DFT results

We ran r2SCAN+D3(BJ) on tetragonal HfNb3CN3 (space group #107) and found that its volume of the unit cell (16 atoms) is 175.8 Å³.

We ran r²SCAN on rhombohedral HfSrP2 (space group #166) and found that its volume of the unit cell (hexagonal axes) is 272.2 Å³, its number of atoms in the cell is 12 and its volume per atom is 22.68 Å³.

When demicheleite-(Br) (BiSBr) (space group #62) is calculated with PBE+D3, the volume of the unit cell is 321.7 Å³ and the number of atoms in the cell is 12.

We ran HSE06 on tetragonal Hf2N (space group #136) and found that its volume of the unit cell (6 atoms) is 92.31 Å³.

When orthorhombic Al4NiPt2Ru (space group #65) is calculated with PBEsol, the volume of the unit cell is 213.0 Å³ and the number of formula units Z is 2.

When rhombohedral Mn2Ba3O8 (space group #166) is calculated with PBEsol, the volume of the unit cell (hexagonal axes) is 589.2 Å³, the number of formula units Z is 3 and the volume per atom is 15.11 Å³.

We ran r2SCAN+rVV10 on PbAtBr2 (space group C2/m) and found that its volume of the unit cell is 653.8 Å³ and its number of atoms in the cell is 16.

When TiNiPtAl (space group F-43m) is calculated with r²SCAN, the volume of the unit cell is 222.5 Å³ and the number of atoms in the cell is 16.

When Sm2SeS2 (space group Immm) is calculated with r2SCAN+rVV10, the volume of the unit cell (Z = 2) is 292.8 Å³.

We ran r²SCAN on tetragonal V4BaO6 (space group #123) and found that its volume of the unit cell (Z = 1) is 121.4 Å³.

We ran PET-MAD-S 1.6 (machine-learned potential) on hexagonal Ta4CN3 (space group #187) and found that its volume of the unit cell is 87.75 Å³, its number of atoms in the cell is 8 and its volume per atom is 10.97 Å³.

When tetragonal GaIrO4 (space group #109) is calculated with PBEsol, the volume of the unit cell is 246.5 Å³ and the number of atoms in the cell is 24.

When rhombohedral Ru3IrZr2 (space group #166) is calculated with PET-OMAD-S (machine-learned potential), the volume of the unit cell (hexagonal axes) is 290.7 Å³, the number of atoms in the cell is 18 and the volume per atom is 16.15 Å³.

We ran PBE on rhombohedral Al2PtO4H (space group #166) and found that its volume of the unit cell (hexagonal axes, Z = 3) is 222.5 Å³.

We ran PBEsol on Cs3Bi3Te2SSe3 (space group Cm) and found that its volume of the unit cell is 831.9 Å³ and its number of atoms in the cell is 24.

We ran r2SCAN+U on Cs3MnCl4 (space group R-3m) and found that its volume of the unit cell (hexagonal axes, Z = 6) is 2023 Å³.

We ran HSE06 on cubic Ce4S5O3 (space group #215) and found that its volume of the unit cell (12 atoms) is 232.0 Å³ and its volume per atom is 19.33 Å³.

When cubic perovskite TiPbO3 is calculated with PBEsol+U, the volume of the unit cell is 61.48 Å³ and the number of formula units Z is 1.

We ran EAM (force field) on monoclinic Mo5W (space group #10) and found that its volume of the unit cell (Z = 1) is 94.26 Å³.

We ran vdW-DF3-opt1 on BeZn4Se2Te3 (space group Cm) and found that its volume of the unit cell (20 atoms) is 491.6 Å³.

We ran r²SCAN on orthorhombic La2LiRbO4 (space group #63) and found that its volume of the unit cell (32 atoms) is 552.3 Å³.

We ran PET-MAD-S 1.6 (machine-learned potential) on rhombohedral GeSi5C2 (space group #160) and found that its volume of the unit cell (hexagonal axes) is 360.0 Å³ and its number of formula units Z is 3.

When monoclinic KNi3P3O11 (space group #14) is calculated with r2SCAN+U, the volume of the unit cell (Z = 4) is 808.6 Å³.

When hexagonal InCdMg6 (space group #187) is calculated with PBEsol, the volume of the unit cell (Z = 1) is 172.8 Å³ and the volume per atom is 21.61 Å³.

We ran r²SCAN on TbNiSi2 (space group Cmcm) and found that its volume of the unit cell (16 atoms) is 258.7 Å³.

We ran r²SCAN on Sr5Bi2OSe (space group P4/mmm) and found that its volume of the unit cell is 290.2 Å³ and its number of atoms in the cell is 9.

When orthorhombic AlZnCuAs2 (space group #47) is calculated with PBE, the volume of the unit cell (Z = 1) is 100.9 Å³.

We ran LDA on rhombohedral CdZn3Se8 (space group #148) and found that its volume of the unit cell (hexagonal axes) is 746.2 Å³ and its number of atoms in the cell is 36.

We ran vdW-DF-cx on trigonal Zn3Ca2 (space group #164) and found that its volume of the unit cell (Z = 1) is 118.6 Å³.

When lonsdaleite Ge is calculated with PET-OMat-S (machine-learned potential), the volume of the unit cell is 95.86 Å³ and the number of atoms in the cell is 4.

We ran BEEF-vdW on monoclinic Zn2Pb2STe2Se (space group #6) and found that its volume of the unit cell (8 atoms) is 246.9 Å³ and its volume per atom is 30.86 Å³.

When WCoNi2Ge2 (space group P4mm) is calculated with PET-OMat-S (machine-learned potential), the volume of the unit cell is 79.57 Å³ and the number of formula units Z is 1.